We ran SevenNet-0 (machine-learned potential) on Ti3Pb (space group P63/mmc) and found that its conventional cell volume is 150.1 Å³ and its number of atoms in the cell is 8.
When monoclinic TiHf2N4 (space group P21/c, no. 14) is calculated with r²SCAN, the conventional cell volume (28 atoms) is 310.8 Å³ and the volume per atom is 11.10 Å³.
We ran r²SCAN on Ti2RuO6 (space group P-421m) and found that its conventional cell volume is 752.4 Å³ and its number of atoms in the cell is 72.
We ran r2SCAN+U on cubic VCaK2F6 (space group Fm-3m, no. 225) and found that its conventional cell volume (40 atoms) is 622.4 Å³.
When Y2NiBi4 (space group Pccm) is calculated with r2SCAN+rVV10, the conventional cell volume is 370.3 Å³ and the number of atoms in the cell is 14.
When monoclinic Rb5Cl4I (space group C2/m, no. 12) is calculated with HSE, the conventional cell volume is 793.5 Å³, the number of formula units Z is 2 and the volume per atom is 39.67 Å³.
We ran r2SCAN+rVV10 on cubic MgLi6Te4 (space group Fd-3m, no. 227) and found that its conventional cell volume (88 atoms) is 2204 Å³.
We ran SCAN on rhombohedral RhRbS2 (space group R3m, no. 160) and found that its conventional cell volume (hexagonal axes, Z = 3) is 252.4 Å³.